Calculated properties

Calculations on gold (111)/lanthanum oxyorthosilicate (100) with r2SCAN+rVV10 (remark: this method failed a lab check: work of separation) yield an interfacial work of separation of 0.776 J m-2. With PET-OMat-S (machine-learned potential), we obtain for Fe2Co (space group Fd-3m) (lattice parameters set to Fe2Pd values) a lowest optical phonon frequency at Γ (imaginary shown as negative) of 101.9 cm-1. Calculations on V7Os (space group I4/mmm) with r²SCAN yield a V 3d partial density of states at the Fermi level per eV per V atom of 0.98 and an Os 5d partial density of states at the Fermi level per eV per Os atom of 0.23. With r²SCAN, we obtain for CaFe2PN (space group Cmcm) a maximum local spin magnetic moment μ_spin within a sphere of 2.38 μ_B and an energy difference E_non-AM − EAM between the most stable non-altermagnetic and altermagnetic orders of -236 meV per magnetic atom. With r²SCAN, we obtain for BaAl2O4 (space group Ama2) (at 300 K) an upper cut-off frequency enclosing 50% of the integrated spectral thermal conductivity κ(ω) of 219 cm-1 and an upper cut-off frequency enclosing 90% of the integrated spectral thermal conductivity κ(ω) of 555 cm-1. With HSE, we obtain for BeZr6Cl12 (space group R-3) a computed energy gap of 1.71 eV. Calculations on SrCa4Se5 (space group C2/m) with r2SCAN+rVV10 yield an average QTAIM charge of Sr of 1.48 e, an average QTAIM charge of Ca of 1.50 e and an average QTAIM charge of Se of -1.50 e. With r²SCAN, we obtain for NbWMn2 (space group P4/mmm) (P4/mmm order with 67% unlike pairs) an average volume per atom of 13.7 A^3/atom. With derived from the RPA on the volume (on r2SCAN's orbitals), we obtain for Zn2SiTe4 (space group I-4) a RPA mass density of 5.41 g cm⁻³. With r2SCAN+rVV10, we obtain for KLaSiSe4 (space group P21) a specific heat at constant volume at 298 K of 0.312 J/g·K. With r²SCAN, we obtain for strontium disulfide (space group I4/mcm) an energy separation between the two highest valence bands of 1.09 eV. Calculations on C19H15F3N2 (space group P-1) with r2SCAN+rVV10 yield a conduction-band effective mass at 19° from [1−10] of 5.4 m₀, a conduction-band effective mass at 13° from [110] of 7.4 m₀ and an electron effective mass at 12° from c* of 14 m₀.